First-principles data

Ti2MnRh in P4/mmm, #123 by DFT (r2SCAN) -> phonon-limited resistivity at 300 K 11.0 μΩ cm
NdZn5 in P6/mmm, #191 by DFT (r2SCAN) -> phonon-limited resistivity at 300 K 27.0 μΩ cm